When the point defect Cr_Zn in ordered Ba0.5Sr0.5ZnOSe (P3m1) (defect on 1c at 2/3, 1/3, 0.77, in the growth limit where it forms most readily) is calculated with r2SCAN with HSE06 band edges (remark: further charges may be stable), the formation energy with Fermi level at valence band top (charge +2) is -0.42 eV, the formation energy with Fermi level at valence band top (charge +1) is 0.39 eV, the formation energy with Fermi level at valence band top (charge 0) is 1.98 eV and the formation energy with Fermi level at valence band top (charge -1) is 4.93 eV. When interstitial B in amorphous Hf2Si2O5N2 (mean over sites, Fermi level at the valence band's top, against α-rhombohedral B) is calculated with r2SCAN (remark: the same calculation in HSE06 failed its lab check in oxides; a learned potential made the glass), the formation energy (charge +3) is -3.60 eV, the formation energy (charge +2) is -1.44 eV and the formation energy (charge +1) is -0.13 eV. We ran HSE06+SOC on holes in GaO (P41212) (remark: The holes are so heavy that they may hop rather than move in bands, which the calculation assumes) and found that its highest power factor over relaxation time (300 K) is 18 ×10¹⁰ W/(m K² s), its highest power factor over relaxation time (600 K) is 23 ×10¹⁰ W/(m K² s) and its highest power factor over relaxation time (900 K) is 24 ×10¹⁰ W/(m K² s). We ran r2SCAN on Mg5Au4Al (P4/mmm) and found that its permittivity at 633 nm (ε1) is -31 and its permittivity at 633 nm (ε2) is 14. When Ca3Pd8Sb (R3m) is calculated with r2SCAN, the mean Bader basin volume (Ca) is 13.3 Å³, the mean Bader basin volume (Pd) is 20.1 Å³ and the mean Bader basin volume (Sb) is 24.9 Å³. We ran r2SCAN+rVV10 on rhombohedral Al2O3(0001) covered by cubic Ag(100), coincidence cell 4 (remark: this method failed a lab check: work of separation) and found that its work of separation is 0.955 J/m². We ran optB88-vdW on BeMg4Se5 (I-4) (remark: doubtful: it includes the strain energy of another functional's geometry) and found that its energy of formation is -1.2 eV per atom. When electrons as charge carriers in niobium(IV) oxide (P2/c) is calculated with r2SCAN+SOC (remark: The undoped crystal's own electrons and holes change the coefficient by 10 μV/K or more up to 10²¹ per cm³ at 300 K, up to 10²¹ at 600 K and up to 10²¹ at 900 K, and the second set's often at heavier doping and lower temperature too. Those values, of which some even have their sign reversed, hang on the overlap, and on giving electrons and holes the same relaxation time. r2SCAN can close a real gap), the Seebeck coefficient at 600 K (doping 1e+18 per cm³) is 1 μV/K, the Seebeck coefficient at 600 K (doping 1e+19 per cm³) is 1 μV/K, the Seebeck coefficient at 600 K (doping 1e+20 per cm³) is -1 μV/K and the Seebeck coefficient at 600 K (doping 1e+21 per cm³) is -20 μV/K. When Y6Ag5Sn (Immm) is calculated with r2SCAN, the width of hyperbolic range is 0.00 eV and the mean interband ε2 from 800 to 2500 nm is 28. When EuIn2Pb (P4/mmm) is calculated with HSE06, the calculated band gap is 0.0 eV. We ran HSE06+SOC on electrons as charge carriers in calcium zirconium oxide (R3c) and found that its highest power factor over relaxation time (with a coefficient of at least 100 microvolt per K, 300 K) is 12 ×10¹⁰ W/(m K² s). When Sr3W2O9 (C2/c) is calculated with r2SCAN, the highest mode slope is 4.6 cm-1/GPa, the highest mode Gruneisen parameter is 0.55 and the bulk modulus is 106 GPa. We ran r2SCAN with HSE06 band edges on K on Ba's site in Ba3SrZn2W2O12 (R3m) (site 3a at 0 0 0.25) and found that its zero phonon line (electron capture at charge 0) is 3.74 eV, its relaxation energy (electron capture at charge 0) is 1.30 eV, its mean phonon energy (electron capture at charge 0) is 50 meV, its lower bound on the Huang Rhys factor (electron capture at charge 0) is 25.7, its classical barrier to nonradiative capture (electron capture at charge 0) is 1.15 eV and its emission peak if radiative (electron capture at charge 0) is 2.44 eV. We ran r2SCAN+U on CuNi2AsO6 (R3) and found that its bulk over shear modulus is 2.18, its longitudinal sound speed is 7.21 km/s, its transverse sound speed is 3.85 km/s, its mean sound speed is 4.30 km/s, its Debye temperature is 603 K and its minimum lattice thermal conductivity is 1.8 W/(m K). We ran r2SCAN+rVV10 on Zr2BiSb (P6_3/mmc) and found that its absorption of a small sphere in water (400 to 700 nm) is 13 μm²/μm³ and its absorption of a small sphere in water (700 to 1350 nm) is 5.5 μm²/μm³. When Rh2PdIn3 (P4/mmm) is calculated with r2SCAN (remark: metallic, and in good metals electrons carry most of the heat), the bulk over shear modulus is 3.30, the longitudinal sound speed is 4.52 km/s, the transverse sound speed is 2.10 km/s, the mean sound speed is 2.36 km/s, the Debye temperature is 275 K and the minimum lattice thermal conductivity is 0.74 W/(m K). When the orthorhombic strontium metaplumbate (010) surface (terminated by SrO over O, from the bulk band edges) is calculated with r2SCAN, the surface ionization energy is 4.6 eV. We ran r2SCAN+rVV10 on C2H8Co2O8P2 (P2_1/c) and found that its electrons per atom (filled shells, P 3p) is 1.2, its band centre from the valence band top (filled shells, P 3p) is -6.70 eV, its electrons per atom (filled shells, O 2p) is 5.1 and its band centre from the valence band top (filled shells, O 2p) is -5.05 eV. When CaMgNi (Pnma) is calculated with r2SCAN, the mean Bader basin volume (Ca) is 15.2 Å³, the mean Bader basin volume (Mg) is 9.8 Å³ and the mean Bader basin volume (Ni) is 38.0 Å³. We ran r2SCAN+rVV10 shifted to the HSE06 gap on Fr2MgTe2 (Ibam) and found that its refractive index at long wavelengths is 2.11, its electronic permittivity is 4.44, its refractive index at 589 nm is 2.24, its birefringence at long wavelengths is 0.043, its birefringence at 589 nm is 0.053 and its Abbe number is 11. We ran r2SCAN on Zr4ZnSi (P4/mcc) and found that its interband ε2 (0.5 eV) is 70, its interband ε2 (0.75 eV) is 45, its interband ε2 (1 eV) is 38, its interband ε2 (1.25 eV) is 29, its interband ε2 (1.5 eV) is 26 and its interband ε2 (2 eV) is 19. We ran PET-OMAD-S+D3(BJ) (machine-learned potential) on SrHN (I4mm) and found that its lowest optical phonon at the zone centre (negative if imaginary) is 234.7 cm⁻¹. When CaLaBiTe (R3m) is calculated with r2SCAN+SOC (remark: The undoped crystal's own electrons and holes change the coefficient by 10 μV/K or more up to 10¹⁹ per cm³ at 300 K, up to 10¹⁹ at 600 K and up to 10²⁰ at 900 K, and the second set's often at heavier doping and lower temperature too. Those values, of which some even have their sign reversed, hang on the gap, and on giving electrons and holes the same relaxation time. r2SCAN usually makes a gap too narrow. HSE06 gives these bands a gap of 0.14 eV), the undoped conductivity over relaxation time (a, 300 K) is 0.17 ×10¹⁸ per Ω m s, the undoped conductivity over relaxation time (a, 600 K) is 1.5 ×10¹⁸ per Ω m s, the undoped conductivity over relaxation time (a, 900 K) is 3.9 ×10¹⁸ per Ω m s, the undoped conductivity over relaxation time (c, 300 K) is 0.16 ×10¹⁸ per Ω m s, the undoped conductivity over relaxation time (c, 600 K) is 1.4 ×10¹⁸ per Ω m s and the undoped conductivity over relaxation time (c, 900 K) is 4.0 ×10¹⁸ per Ω m s. We ran r2SCAN on AgPd2Rh3Se8 (R3m) and found that its absorption of a small sphere in water (400 to 700 nm) is 15 μm²/μm³ and its absorption of a small sphere in water (700 to 1350 nm) is 5.4 μm²/μm³.